DFT results

TaWCo₄ in P-3m1, #164
functional: PBEsol
softest optical mode frequency at q = 0 (negative if unstable): 40.38 1/cm

SrScBi in I4/mmm, #139
functional: r2SCAN+rVV10
principal component of the electric field gradient at the strontium site: -1.44 ×10²¹ V/m²
Sr quadrupolar asymmetry parameter ηQ: 0.00
unsigned quadrupole coupling constant (QCC) of Sr: 10.6 MHz
frequency of the uppermost Sr NQR line: 1.77 MHz
principal component of the electric field gradient at the scandium site: -3.43 ×10²¹ V/m²
Sc quadrupolar asymmetry parameter ηQ: 0.81

ordered Cs₀.₅Na₀.₅ScIr₅Ge₂ in P4/mmm, #123
functional: r2SCAN
volume per atom: 18.5 Å³ per atom

double perovskite Sr₂TmRuO₆
functional: r2SCAN
volume per atom: 13.4 Å³ per atom

Mg₃PdAg₂ in P4/mmm, #123
functional: r2SCAN
rigidity modulus: 33.8 GPa
Young's modulus E: 88.6 GPa
Poisson's coefficient ν: 0.31
density ρ: 6.33 g/cc
inverse volume compressibility: 78.8 GPa
universal anisotropy index A^U: 2.0

Y₂Sc₂Si₂N in I4/mmm, #139
functional: r2SCAN
small-sphere absorption in water over the 400–700 nm range: 17 μm²/μm³
small-sphere absorption in water over the 700–1350 nm range: 5.7 μm²/μm³

MgTiAgAu in F-43m, #216
functional: r2SCAN
volume per atom: 17.1 Å³ per atom

Ga₂Si₂O₇ in P2₁/c, #14, point defect Oᵢ
functional: r2SCAN with HSE06 band edges
remark: further charges may be stable
double donor level (+2/+1) above Ev: 0.63 eV
double donor level (+2/+1) below Ec: 5.20 eV
donor level (+1/0) above Ev: 1.48 eV
donor level (+1/0) below Ec: 4.35 eV
transition level (0/−2) above Ev: 3.09 eV
transition level (0/−2) below Ec: 2.74 eV

CaSc3Ga4 in P4/mmm
functional: r2SCAN
450 nm reflectance: 60 %
550 nm reflectance: 57 %
633 nm reflectance: 55 %
650 nm reflectance: 55 %

Tl₂PdSe₂ in Pbam, #55
functional: r2SCAN
bulk modulus K: 39 GPa

Sr₂Rh₃Sn₅ in Ibam, #72
functional: r2SCAN
Sr-4d N(EF) per eV per Sr atom: 0.43
Rh-4d N(EF) per eV per Rh atom: 0.77
Sn-5s N(EF) per eV per Sn atom: 0.047
Sn-5p N(EF) per eV per Sn atom: 0.44

defect chalcopyrite CdAl₂Te₄
functional: r2SCAN
ordinary refractive index: 2.681
refractive index for polarisation parallel to the c-axis: 2.671